Simulation summary

Calculations on Cd2SrCs2Te4 in C2/m, #12 with r2SCAN+rVV10 yield a heat capacity Cv at 50 K of 143.1 J/(mol K), a heat capacity Cv at 100 K of 196.2 J/(mol K), a heat capacity Cv at 200 K of 216.9 J/(mol K), a heat capacity Cv at 298 K of 220.5 J/(mol K), a heat capacity Cv at 600 K of 223.2 J/(mol K) and a heat capacity Cv at 1000 K of 224.1 J/(mol K).
With r2SCAN, we obtain for CdAsP in I212121 a heat capacity Cv at 50 K of 25.2 J/(mol K), a heat capacity Cv at 100 K of 45.0 J/(mol K), a heat capacity Cv at 200 K of 62.7 J/(mol K), a heat capacity Cv at 298 K of 68.7 J/(mol K), a heat capacity Cv at 600 K of 73.2 J/(mol K) and a heat capacity Cv at 1000 K of 74.1 J/(mol K).
With r2SCAN, we obtain for pyrite iron disulphide (FeS2) in Pa-3, #205 a heat capacity Cv at 50 K of 2.7 J/(mol K), a heat capacity Cv at 100 K of 18.3 J/(mol K), a heat capacity Cv at 200 K of 48.0 J/(mol K), a heat capacity Cv at 298 K of 60.6 J/(mol K), a heat capacity Cv at 600 K of 70.8 J/(mol K) and a heat capacity Cv at 1000 K of 73.5 J/(mol K). In experiments on FeS2 (Pa-3), the heat capacity is 62.17 J/(mol K) (298 K).
With r2SCAN, we obtain for gadolinium vanadate (GdVO4) in P4/nbm, #125 a heat capacity Cv at 50 K of 17.4 J/(mol K), a heat capacity Cv at 100 K of 48.0 J/(mol K), a heat capacity Cv at 200 K of 89.4 J/(mol K), a heat capacity Cv at 298 K of 111.6 J/(mol K), a heat capacity Cv at 600 K of 136.8 J/(mol K) and a heat capacity Cv at 1000 K of 144.6 J/(mol K). In experiments on GdVO4 (zircon type, I41/amd), the heat capacity is 136.27 J/(mol K) (single crystal, 330 K, Nd-doped).
Calculations on MgSiF6 in R-3 with r2SCAN yield a heat capacity Cv at 50 K of 19.2 J/(mol K), a heat capacity Cv at 100 K of 54.4 J/(mol K), a heat capacity Cv at 200 K of 112.8 J/(mol K), a heat capacity Cv at 298 K of 146.4 J/(mol K), a heat capacity Cv at 600 K of 182.4 J/(mol K) and a heat capacity Cv at 1000 K of 192.8 J/(mol K).
With r2SCAN, we obtain for gallium orthophosphate (GaPO4) in C222_1, #20 a heat capacity Cv at 50 K of 19.2 J/(mol K), a heat capacity Cv at 100 K of 41.4 J/(mol K), a heat capacity Cv at 200 K of 73.8 J/(mol K), a heat capacity Cv at 298 K of 95.4 J/(mol K), a heat capacity Cv at 600 K of 127.8 J/(mol K) and a heat capacity Cv at 1000 K of 140.4 J/(mol K). Experiment gives GaPO4 (alpha-quartz type, P3121) a heat capacity of 92.4 J/(mol K) (single crystal, 298 K).
Calculations on RhMnAs in P-62m, #189 with r2SCAN yield a heat capacity Cv at 50 K of 22.8 J/(mol K), a heat capacity Cv at 100 K of 49.5 J/(mol K), a heat capacity Cv at 200 K of 66.6 J/(mol K), a heat capacity Cv at 298 K of 70.8 J/(mol K), a heat capacity Cv at 600 K of 73.8 J/(mol K) and a heat capacity Cv at 1000 K of 74.4 J/(mol K).
With r2SCAN+rVV10, we obtain for SrLaAgS3 in P21/m a heat capacity Cv at 50 K of 51.0 J/(mol K), a heat capacity Cv at 100 K of 98.4 J/(mol K), a heat capacity Cv at 200 K of 132.6 J/(mol K), a heat capacity Cv at 298 K of 141.6 J/(mol K), a heat capacity Cv at 600 K of 147.6 J/(mol K) and a heat capacity Cv at 1000 K of 148.8 J/(mol K).
With r2SCAN, we obtain for Gd2ZnTiO6 in P21/c a heat capacity Cv at 50 K of 35 J/(mol K), a heat capacity Cv at 100 K of 87 J/(mol K), a heat capacity Cv at 200 K of 163 J/(mol K), a heat capacity Cv at 298 K of 200 J/(mol K), a heat capacity Cv at 600 K of 235 J/(mol K) and a heat capacity Cv at 1000 K of 244 J/(mol K).
Calculations on hexagonal Laves phase Re2Lu with r2SCAN yield a heat capacity Cv at 50 K of 27.9 J/(mol K), a heat capacity Cv at 100 K of 55.8 J/(mol K), a heat capacity Cv at 200 K of 69.3 J/(mol K), a heat capacity Cv at 298 K of 72.3 J/(mol K), a heat capacity Cv at 600 K of 74.1 J/(mol K) and a heat capacity Cv at 1000 K of 74.7 J/(mol K).
With r2SCAN, we obtain for HoNaRb2F6 in I4/m, #87 a heat capacity Cv at 50 K of 90 J/(mol K), a heat capacity Cv at 100 K of 153 J/(mol K), a heat capacity Cv at 200 K of 207 J/(mol K), a heat capacity Cv at 298 K of 227 J/(mol K), a heat capacity Cv at 600 K of 243 J/(mol K) and a heat capacity Cv at 1000 K of 247 J/(mol K).
Calculations on AlBiTeO6 in P-31c, #163 with r2SCAN yield a heat capacity Cv at 50 K of 27.0 J/(mol K), a heat capacity Cv at 100 K of 62.1 J/(mol K), a heat capacity Cv at 200 K of 123.3 J/(mol K), a heat capacity Cv at 298 K of 162.9 J/(mol K), a heat capacity Cv at 600 K of 205.2 J/(mol K) and a heat capacity Cv at 1000 K of 216.9 J/(mol K).